First-principles data

## Sr2BiGaO6 [I4/m], (110) surface, ending in half a plane of Sr2O2 over O, from the bulk band edges
DFT-r2SCAN results
VBM depth below vacuum: 5.25 eV